Computed values

We ran DD-RSH-CAM on an antimony-for-tin substitution in Mg4SnSe6 (space group Cc, no. 9) (remark: further charges may be stable) and found that its transition level ε(1+/1-) measured from the VBM is 2.34 eV and its transition level ε(1+/1-) measured down from the CBM is 0.99 eV.